{"compound": "SrCuF6 (strontium copper fluoride)", "space_group": "R-3m, rhombohedral", "method": "r2SCAN", "intensity reflection coefficient at 450 nm [%]": 20, "intensity reflection coefficient at 550 nm [%]": 16, "intensity reflection coefficient at 633 nm [%]": 14, "intensity reflection coefficient at 650 nm [%]": 14}
{"compound": "ScMgIrPt intermetallic", "space_group": "F-43m, cubic", "method": "r2SCAN", "electronic density of states at the Fermi level N(E_F) [per eV per atom]": 0.26}
{"compound": "VTe2H", "space_group": "R3m, rhombohedral", "method": "HISS", "conduction-band effective mass [m₀]": 0.58}
{"compound": "PbSnCd2As2Sb2", "space_group": "P1, triclinic", "method": "r2SCAN", "density of states within about 0.4 eV of the Fermi energy [states/eV per atom]": 0.090, "energy relative to the composition-weighted average of CdSnAsSb and CdPbAsSb in their Cc forms [meV per atom]": -0.104}
{"compound": "TlHgF3", "space_group": "Pm-3m", "method": "PBEsol", "remark": "doubtful: two programs disagree under PBEsol", "formation energy from the elements [eV atom⁻¹]": -1.49}
{"compound": "Zr3Sc3Ru2Au4", "space_group": "I4/mmm", "method": "PBEsol", "remark": "without LO-TO splitting", "highest phonon wavenumber at q = 0 (without LO–TO splitting) [1/cm]": 255}
{"compound": "CaPtSb (calcium platinum antimonide)", "space_group": "Pnma, orthorhombic", "method": "vdW-DF", "density of states within about 0.4 eV of the Fermi energy [states/eV per atom]": 0.393}
{"compound": "ZrNbC2 (zirconium niobium carbide)", "space_group": "R-3m, rhombohedral", "method": "PBEsol+DMFT at 600 K with a fixed double counting", "percentage of magnetic-ion-derived states at the poorer edge of the DMFT gap E_g, reported as 0 if E_g is zero or set by a wide band [%]": 0.00}